First-principles data

| formula | space group | system | method | lowest q = 0 optical phonon frequency ν_opt (minus sign if imaginary) [cm-1] |
|---|---|---|---|---|
| TaPt | P4/nmm, No. 129 | - | hybrid DFT (HSE06) | 118.2 |
| In3GaP3Sb | R3m | -3% uniaxial strain along [1-100] | PET-OMat-S (machine-learned potential) | 36.20 |
| Mg3ZnSeTe3 | Pm | - | MACE-MPA-0 (machine-learned potential) | 40.49 |
| NbRuGe | P-6m2, No. 187 | - | hybrid DFT (HSE06) | 123.8 |